Simulation summary

[r²SCAN+rVV10] BaAgP in P6_3/mmc, hexagonal: volumetric mass density = 5.95 g/cm3, energy relative to the most stable decomposition products = -62 meV/atom, cohesive energy = 3.87 eV/atom
[r²SCAN+rVV10] RaSr2Bi2 in Pnma, orthorhombic: volumetric mass density = 6.38 g/cm3, energy relative to the most stable decomposition products = 18 meV/atom, cohesive energy = 3.21 eV/atom
[r²SCAN] Nb3GaB4 in Pmmm, orthorhombic: volumetric mass density = 7.44 g/cm3, cohesive energy = 6.50 eV/atom, total DOS at the Fermi energy = 0.474 per eV per atom
[r²SCAN+U] Co4Cr16O39 in Pmm2, orthorhombic: volumetric mass density = 5.01 g/cm3, energy relative to the most stable decomposition products = 72 meV/atom, total DOS at the Fermi energy = 0.15 per eV per atom
[r²SCAN] AgBe2AlO4 in P-3m1: volumetric mass density = 5.08 g/cm3, energy relative to the most stable decomposition products = 15 meV/atom, cohesive energy = 5.74 eV/atom
[r²SCAN+rVV10] RbZn4P3 in P4/mmm: volumetric mass density = 4.52 g/cm3, energy relative to the most stable decomposition products = -13 meV/atom, cohesive energy = 2.67 eV/atom
[r²SCAN+rVV10] SrGeP2 in Pna21: volumetric mass density = 3.72 g/cm3, energy relative to the most stable decomposition products = 93 meV/atom, cohesive energy = 3.93 eV/atom
[r²SCAN] TaV4P5 in P-6m2, hexagonal: volumetric mass density = 6.48 g/cm3, energy relative to the most stable decomposition products = 42 meV/atom, cohesive energy = 5.25 eV/atom, total DOS at the Fermi energy = 0.44 per eV per atom